Simulation summary

## AuNi$_{2}$Sn [Ama2], at p = 4 GPa
DFT-r2SCAN results
density of states within about 0.2 eV of the Fermi level: 0.612 states/eV per atom

## CuMg$_{4}$Pt$_{5}$ [P4/mmm]
optB88-vdW results
density of states within about 0.2 eV of the Fermi level: 0.259 states/eV per atom

## Au$_{3}$In$_{3}$Sn$_{2}$ (110) [Pmm2], thickness t = 9.5 Å
DFT-HSE06 results
density of states within about 0.2 eV of the Fermi level: 0.313 states/eV per atom

## CCoV$_{2}$ [R3m], lattice fixed to that of V$_{2}$IrC
DFT-PBEsol results
density of states within about 0.2 eV of the Fermi level: 0.899 states/eV per atom
mean Fermi velocity: 2.082 10⁵ m/s
spin polarisation near the Fermi level: -5.03 %
largest spin moment on one atom: 0.861 μB

## AuBaSn [P6$_{3}$/mmc]
DFT-r2SCAN results
density of states within about 0.2 eV of the Fermi level: 0.926 states/eV per atom
Drude plasma energy (mean over directions): 4.121 eV
Drude plasma energy (in the basal plane): 4.949 eV
Drude plasma energy (along c): 1.402 eV
resistivity times mean free path, ρλ (mean over directions): 16.13 10⁻¹⁶ Ω m²
resistivity times mean free path, ρλ (in the basal plane): 11.69 10⁻¹⁶ Ω m²

## CuMoO$_{4}$-III (001), thickness t = 17.4 Å
DFT (LDA) results
remark: not the ground state; doubtful: the run may have ended in a false, metastable or unconverged electronic or spin state
density of states within about 0.2 eV of the Fermi level: 0.439 states/eV per atom
largest spin moment on one atom: 0.000 μB

## IrMgO$_{6}$Zn$_{2}$ [R3], at p = 5 GPa
WC results
density of states within about 0.2 eV of the Fermi level: 0.611 states/eV per atom

## SrYIr4 [F-43m]
DFT-r2SCAN results
density of states within about 0.2 eV of the Fermi level: 0.887 states/eV per atom
Drude plasma energy (mean over directions): 3.403 eV
resistivity times mean free path, ρλ (mean over directions): 13.63 10⁻¹⁶ Ω m²